DFT results

crystal & space group & functional & unit-cell volume [Å³] & number of formula units Z \\
\hline
GaInAsSb & Pmm2 & PET-MAD-S 1.6 (machine-learned potential) & 114.4 & 1 \\